DFT results

Mg$_5$Au$_3$ (I4/mcm)
functional: r2SCAN meta-GGA
cell volume per atom: 18.7 Å³ per atom

Cs$_2$I$_4$O$_{11}$ (P2$_1$/c), Ca on the Cs site, site 4e at 0.12 0.25 0.06, in equilibrium with the phases into which the crystal would decompose
functional: r2SCAN with HSE06 band edges
formation energy in the +1 charge state with the Fermi level at the valence band maximum: 0.22 eV
formation energy in the 0 charge state with the Fermi level at the valence band maximum: 3.40 eV
formation energy in the -1 charge state with the Fermi level at the valence band maximum: 5.66 eV

cubic La(111) on a cubic Li$_2$S(110) substrate
functional: r2SCAN+rVV10 with HSE06 band edges
remark: this method failed a lab check: a barrier's change between two metals on one substrate
barrier height Φ$_{Bn}$: 0.64 eV
barrier height Φ$_{Bp}$: 3.69 eV

K$_3$NaHg$_2$F$_9$ (P-3m1)
functional: r2SCAN meta-GGA
magnitude of the Hg spin magnetic moment with spin-orbit coupling: 0.18 Bohr magnetons
net spin magnetic moment including spin–orbit interaction: 0.97 μB per formula unit